| compound | symmetry | case | functional | result |
|---|---|---|---|---|
| Mg<sub>2</sub>Sc<sub>2</sub>Ni | I4/mmm | under biaxial strain of +1% in the (001) plane | MACE-MPA-0 (machine-learned potential) | wavenumber of the lowest-lying optical phonon at the Brillouin zone centre (negative if imaginary) 95.37 cm⁻¹ |
| Sr2CuZn5 | Cmcm | - | r2SCAN | plasma frequency 3.66 eV; RMS Fermi velocity 4.71 ×10⁵ m/s; ρ·λ 19.0 ×10⁻¹⁶ Ω m²; lowest Drude plasma frequency 3.10 eV; ω<sub>p</sub>,max 3.92 eV; product of bulk resistivity and mean free path (ρ<sub>0λ</sub>) along the optimal axis 16.7 ×10⁻¹⁶ Ω m² |